Calculated properties

* SiC (P6₃/mmc): PET-MAD-S 1.6 (machine-learned potential) relative total energy (Pm phase taken as zero) -115.1 meV per atom